DFT results

[HSE06 hybrid DFT] gallium antimonide (GaSb), gallium-site zinc (remark: shallow levels aren't counted): most favorable charge state for all EF from VBM to CBM = -1 e
[HSE06 hybrid DFT] CuAu-I ordered InGaAs2 [P-4m2], C on As's site next to Sn on In's site, an ordered alloy (remark: shallow levels aren't counted): most favorable charge state for all EF from VBM to CBM = 0 e
[HSE06 hybrid DFT] indium phosphide (InP), defect pair of phosphorus-site selenium and phosphorus-site selenium (remark: shallow levels aren't counted): most favorable charge state for all EF from VBM to CBM = 2 e
[HSE06 hybrid DFT] zinc oxide (ZnO), defect pair of zinc-site silicon and zinc-site magnesium (remark: shallow levels aren't counted): most favorable charge state for all EF from VBM to CBM = 2 e
[HSE06 hybrid DFT] gallium nitride (GaN), defect pair of gallium-site zinc and nitrogen-site oxygen (remark: shallow levels aren't counted): most favorable charge state for all EF from VBM to CBM = 0 e